DFT results

Task: estimate the r²SCAN result for Co2Ni2Rh (C2/m).
Answer: DOS at EF 0.77 per eV per atom